Computed values

TaHfCuS₅ (Cmc2₁)
functional: r2SCAN+rVV10
hole effective mass in the heaviest direction: 4.74 m_e
VB1–VB2 splitting at the VBM: 0.30 eV
smallest vertical gap to the next band up among states near the conduction band edge: 0.00 eV
closest approach in energy of the top valence band to the next lower band around the VBM: 0.20 eV
mh* (lightest in-plane direction): 0.19 m_e
hole mass anisotropy ratio m*_max/m*_min in the layer plane: 4.1